At the r²SCAN+rVV10 level, the (3 1 0) facet of Ca3SbP (Pm-3m) (remark: perhaps lowered by a distortion) shows a surface energy per unit area of 0.61 J m⁻².

According to PBEsol, the (1 0 0) facet of Ag3SiTe4 (I-42m) (slab thickness = 9.2 Å) (remark: doubtful) has a N(E) within ~0.2 eV of E_F of 0.249 states/eV per atom.

At the a dielectric-dependent hybrid + SOC level, β-(InxGa1−x)2O3 (x = 0.125)/β-Al0.75In0.5Ga0.75O3, (010) orientation, at the in-plane lattice constant of β-Ga2O3 (remark: this method failed a lab check: barrier for holes) shows a valence-band offset (first layer minus the second layer) of -0.0766 eV.

According to r²SCAN+rVV10 with HSE06 band edges, Rh(001) on ThO2(110) (fluorite structure) has an n-SBH of 3.11 eV.

At the HSE06 level, CaRu2Sb2 (I4/mmm) shows a theoretical E_g (with SOC) of 0.00 eV.

According to r²SCAN with HSE06 band edges, an iron dopant on a zinc site (Fe(Zn)) in zinc monoselenide (growth conditions most conducive to defect formation) has an E_form (E_F at midgap) of 0.34 eV.

According to r²SCAN+U, Sr2Co(PO4)2 (P21/c) has a magnetization of 0.066 T.

At the r2SCAN level, MnGa2Se2S2 (P1) shows a C24 of -5.5 GPa, a C25 of 1.6 GPa, a C26 of 2.0 GPa, a C34 of -5.0 GPa, a C35 of 0.1 GPa and a C36 of -0.1 GPa.

According to r2SCAN, Mg3In4 (I4/mmm) has a partial DOS of In 5s states at E_F per eV and In atom of 0.13 and a partial DOS of In 5p states at E_F per eV and In atom of 0.40.

According to r2SCAN, Ti3Ir2Ge3 (P-62m) has an abs(m_spin) on Ti (SOC) of 0.30 Bohr magnetons and a net spin magnetic moment including spin–orbit interaction of 0.39 μB per formula unit.

At the r2SCAN level, MgPt2Cu (P4/mmm) shows a ρλ product along the least favorable axis of 10.3 ×10⁻¹⁶ Ω m².

According to r2SCAN, V4Mn5Si (P4/mmm) has a bulk modulus B of 100 GPa.